* Th2ZnMgN4 (space group #26): DFT-LDA calculated density 9.57 g/cm³